Within r2SCAN+rVV10, Cs3Ag2Br6 [I4/mmm, no. 139] is found to have an E_form of -1.3 eV/atom.
Ca2MnGaO5 [Pnma, no. 62] was studied in r2SCAN+U, where its C44 equals 69.7 GPa, its C55 equals 61.7 GPa and its C66 equals 68.4 GPa.
The (102) surface plane of MgHgZn2S4 [I-42m, no. 121] (MgHgZn2S4 termination above MgHgZn2S4) was studied in r²SCAN, where its outward relaxation of surface S atoms relative to the slab center equals 0.12 Å, its outward relaxation of surface Mg atoms relative to the slab center equals -0.36 Å, its outward relaxation of surface Zn atoms relative to the slab center equals -0.50 Å and its outward relaxation of surface Hg atoms relative to the slab center equals -0.38 Å.
HfTi2Pd4As4 [Pm] was studied in r2SCAN with spin–orbit coupling (remark: The undoped crystal's own electrons and holes change the coefficient by 10 μV/K or more up to 10²⁰ per cm³ at 300 K, up to 10²¹ at 600 K and up to 10²¹ at 900 K, and the second set's often at heavier doping and lower temperature too. Those values, of which some even have their sign reversed, hang on the overlap, and on giving electrons and holes the same relaxation time. r2SCAN can close a real gap. HSE06 gives these bands no gap), where its carrier concentration n = p in the undoped material at 300 K equals 2.1e+20 cm^-3, its carrier concentration n = p in the undoped material at 600 K equals 3.6e+20 cm^-3 and its carrier concentration n = p in the undoped material at 900 K equals 5.8e+20 cm^-3.
MnCrF5 [C2/c, no. 15] was studied in r2SCAN+U, where its C46 equals -3.1 GPa.
Within r²SCAN, K2SrP4O12 [I-4, no. 82] (T/K = 600) is found to have a grain-interior phonon thermal conductivity parallel to a at 100 nm grain size of 0.72 W m⁻¹ K⁻¹, a single-grain lattice thermal conductivity κ_l (b axis, 100 nm grain) of 0.72 W m⁻¹ K⁻¹ and a grain-interior phonon thermal conductivity parallel to c at 100 nm grain size of 0.56 W m⁻¹ K⁻¹.
Sr5Nb4O15 [P-3c1, no. 165] was studied in r²SCAN, where its modulus of rigidity equals 66 GPa and its Young's modulus E equals 171 GPa.
Mobile holes (h⁺) in stannite AZTS was studied in HSE06 with spin–orbit coupling, where its Seebeck coefficient α for a doping density of 1e+18/cm³ at 600 K equals 664 μV/K, its Seebeck coefficient α for a doping density of 1e+19/cm³ at 600 K equals 466 μV/K, its Seebeck coefficient α for a doping density of 1e+20/cm³ at 600 K equals 273 μV/K and its Seebeck coefficient α for a doping density of 1e+21/cm³ at 600 K equals 120 μV/K.
SrNi2In3 [Cmcm, no. 63] was studied in r²SCAN, where its unscreened Drude plasma frequency ħω_p equals 3.70 eV, its lowest unscreened intraband plasma energy over electric-field directions equals 3.14 eV, its lowest bulk plasmon energy equals 11.85 eV, its solar energy absorption of an opaque layer equals 44 %, its luminous transmittance of a 10 nm thick film equals 29 % and its spectral extent of optical hyperbolicity equals 0.00 eV.
K2TiH5 [P4/mmm, no. 123] was studied in mBEEF, where its net magnetic moment μ equals 0.0 μB per atom.
CsRbPtTe2 [Imm2, no. 44] was studied in r2SCAN+rVV10 shifted to the HSE06 gap, where its theoretical energy difference ΔE (absorption onset minus band gap) equals 0.69 eV, its energy at which direct absorption first reaches 10 per micrometre equals 2.81 eV, its linear absorption coefficient (direct transitions, 589 nm) equals 0.00 per μm and its ideal solar cell efficiency η (thickness L = 0.5 μm, direct absorption) equals 9.2 %.
Within GGA-PBEsol, ordered ZnSe0.5Te0.5 [P3m1, no. 156] (remark: without LO-TO splitting) is found to have a maximum zone-center phonon frequency (no LO-TO splitting) of 214 cm^-1.